[r2SCAN+D3(BJ)] C4Cl3CoO4Ge in R3: unit-cell volume (hexagonal axes) = 745.0 Å³, number of formula units Z = 3
[PBEsol] Mg2SiO4 in I-42d: unit-cell volume (Z = 4) = 307.6 Å³
[MACE-MPA-0 (machine-learned potential)] MnFe2Ni in R-3m: unit-cell volume (hexagonal axes, Z = 3) = 134.5 Å³
[PBEsol] FeCo3 in Fm-3m: unit-cell volume = 171.6 Å³, number of formula units Z = 4
[PBEsol] Mg2Ga3AlO8 in R-3m: unit-cell volume (hexagonal axes) = 429.2 Å³, number of atoms in the cell = 42
[HSE06] Zn4S3O in P63mc: unit-cell volume = 282.5 Å³, number of atoms in the cell = 16
[r²SCAN] Zr3Cu2Zn4 in Cccm: unit-cell volume = 593.3 Å³, number of formula units Z = 4, volume per atom = 16.48 Å³
[PBE] KEuI3 in Cmcm: unit-cell volume (Z = 4) = 892.6 Å³, volume per atom = 44.63 Å³